Calculated properties

ZrTiGa2 in P4/mmm, #123 / r2SCAN / energy of formation -0.5 eV per atom
Fr2UF8 in I4/mmm, #139 / r²SCAN+U / energy of formation -3.3 eV per atom
Tl4MnI7 in P21/m / r²SCAN+U+rVV10 / energy of formation -0.6 eV per atom
CrTi2HfN4 in Cmmm, #65 / PBEsol / energy of formation -1.6 eV per atom
Mg3Zr2 in R-3m, #166 / r2SCAN / energy of formation 0.0 eV per atom
MgHf4Co5 in P4/mmm, #123 / optB88-vdW (remark: doubtful: it includes the strain energy of another functional's geometry) / energy of formation -0.4 eV per atom
Mn3Sn2Se2 in R-3m, #166 / PBEsol / energy of formation -0.3 eV per atom
Mg4CdS4Te in I4/m / LDA (remark: doubtful: it includes the strain energy of another functional's geometry) / energy of formation -1.2 eV per atom
ZrPdCuSn in F-43m, #216 / r2SCAN / energy of formation -0.5 eV per atom
Ba2La4Sb3O2 in I4/mmm, #139 / r²SCAN+rVV10 / energy of formation -2.0 eV per atom
SrAgPdSi2 in I-4m2 / SevenNet-l3i5 (machine-learned potential) / energy of formation -0.5 eV per atom
MnZrCl6 in R-3, #148 / r²SCAN+U+rVV10 / energy of formation -1.9 eV per atom
MgSO3 in P21/c, #14 / r2SCAN / energy of formation -2.0 eV per atom [observed: MgSO3 (phase not stated): formation enthalpy = -241 kcal/mol (298 K)]
Ta4SiB5 in Cmcm, #63 / r2SCAN / energy of formation -0.7 eV per atom
Hf2TiAuN in P4/mmm / r2SCAN / energy of formation -1.1 eV per atom
PaGe3 in Pm-3m, #221 / r2SCAN / energy of formation -0.4 eV per atom